Simulation summary

compound & space group & system & theory & remark & formation energy with Fermi level in mid gap [eV] \\
\hline
AuSbO3 & C2/m & Mg on Sb's site, in equilibrium with the phases into which the crystal would decompose & r2SCAN with HSE06 band edges & further charges may be stable; The perfect crystal gains by a distortion that a defect or a carrier set off in another calculation, so it is probably unstable at 0 K, and these numbers are for the undistorted form & 4.49 \\
KNdS2 & R-3m, No. 166 & neodymium vacancy (V_Nd), optimal growth conditions for forming the defect & r2SCAN+rVV10 with HSE06 band edges & further charges may be stable & 2.75 \\
Li2B6O9F2 & Cc, No. 9 & oxygen antisite on the fluorine site (O_F), 4a position (0.27, 0.36, 0.15), optimal growth conditions for forming this defect & r2SCAN with HSE06 band edges & - & 0.58 \\
Mg3ZnS4 & P-43m, No. 215 & zinc-site aluminum (Al_Zn), optimal growth conditions for forming the defect & r2SCAN with HSE06 band edges & - & -0.57 \\
Cu2HgSiSe2S2 & Fmm2 & S vacancy, in the growth that favours it most & r2SCAN with HSE06 band edges & - & 1.08 \\
In3AsP2 & Cc, No. 9 & phosphorus-site selenium (Se_P), 4a position (0.38, 0.42, 0.13), optimal growth conditions for forming this defect & r2SCAN+rVV10 with HSE06 band edges & - & -0.21 \\
θ-alumina & C2/m, No. 12 & oxygen vacancy (V_O), 4i site at (0.16, 0, 0.61), under the growth conditions most favorable for the defect & r2SCAN with HSE06 band edges & further charges may be stable & 1.23 \\
MgAu2F8 & P2_1/c, No. 14 & fluorine-site oxygen (O_F), at (0.07, 0.1, 0.19), Wyckoff 4e, for the growth condition that minimizes the defect's E_f & r2SCAN with HSE06 band edges & - & 2.15 \\
Sr3BiN & Pm-3m, No. 221 & nitrogen interstitial (N_i), optimal growth conditions for forming the defect & r2SCAN+rVV10 with HSE06 band edges & - & 1.55 \\
B-tantalum pentoxide & - & tantalum-site silicon (Si_Ta), optimal growth conditions for forming the defect & r2SCAN with HSE06 band edges & - & 1.99 \\
chalcopyrite copper aluminum ditelluride & - & tellurium vacancy (V_Te), optimal growth conditions for forming the defect & r2SCAN+rVV10 with HSE06 band edges & further charges may be stable & 2.60 \\
AgCuCdSnSe4 & I-4 & In on Cd's site, in the growth that favours it most & r2SCAN+rVV10 with HSE06 band edges & - & 0.08 \\
SrBiO2Br & Cmcm, No. 63 & strontium-site lithium (Li_Sr), optimal growth conditions for forming the defect & r2SCAN with HSE06 band edges & further charges may be stable & -0.15 \\
Er2MgSe4 & Fd-3m & interstitial Er, in the growth that favours it most & r2SCAN+rVV10 with HSE06 band edges & further charges may be stable & -0.77 \\
SnGe3O8 & Immm & Ge vacancy, site 2b at 0 0.5 0.5, in the growth that favours it most & r2SCAN with HSE06 band edges & further charges may be stable & 8.05 \\
orthorhombic tin selenide & Pnma, No. 62 & hydrogen at an interstitial site (H_i), optimal growth conditions for forming the defect & r2SCAN+rVV10 with HSE06 band edges & - & 1.55 \\
CdPtGeO5 & C2/c, No. 15 & cadmium vacancy (V_Cd), assuming phase equilibrium with the bulk decomposition products & r2SCAN with HSE06 band edges & further charges may be stable & 0.68 \\
alpha-germanium & - & tungsten at an interstitial site (W_i), optimal growth conditions for forming the defect & r2SCAN with HSE06 band edges & - & 5.19 \\
BaIn2Se4 & Fddd, No. 70 & barium-site lanthanum (La_Ba), 8a position (0.12, 0.12, 0.12), optimal growth conditions for forming this defect & r2SCAN+rVV10 with HSE06 band edges & further charges may be stable & -0.10 \\
Ba2InSbSe5 & Cmc2_1, No. 36 & selenium-site nitrogen (N_Se), 4a position (0, 0.28, 0.03), optimal growth conditions for forming this defect & r2SCAN+rVV10 with HSE06 band edges & further charges may be stable; By its imaginary polar vibration the perfect crystal would distort at 0 K, and these numbers are for the undistorted form & 2.80 \\
BaAsSe3 & P2_1/c, No. 14 & selenium vacancy (V_Se), at (0.36, 0.5, 0.27), Wyckoff 4e, for the growth condition that minimizes the defect's E_f & r2SCAN+rVV10 with HSE06 band edges & further charges may be stable & 0.62 \\
B20 ruthenium monosilicide & - & hydrogen at an interstitial site (H_i), optimal growth conditions for forming the defect & r2SCAN with HSE06 band edges & further charges may be stable & 1.48 \\
Ag2InAlO4 & P-3m1, No. 164 & aluminum vacancy (V_Al), assuming phase equilibrium with the bulk decomposition products & r2SCAN with HSE06 band edges & further charges may be stable & 3.66 \\
Na3SiSe4 & P2_1/c, No. 14 & selenium-site arsenic (As_Se), at (0.48, 0.15, 0.22), Wyckoff 4e, for the growth condition that minimizes the defect's E_f & r2SCAN+rVV10 with HSE06 band edges & - & 1.40 \\